According to r2SCAN, Ag₂Co₂NpS₆ (silver cobalt neptunium sulfide) (No. 12) has an electron effective mass of 1.60 m0.
At the r2SCAN+rVV10 level, K3InSb2 (Ibam) shows an electron effective mass of 0.64 m0.